DFT results

OsNbLiSi (#216)
functional: MS2
cell volume: 218.8 Å³
number of atoms in the cell: 16

Cu4P3S4 (#2)
functional: MACE-MPA-0 (machine-learned potential)
volume of the unit cell: 418.2 Å³
number of formula units Z: 2
volume per atom: 19.01 Å³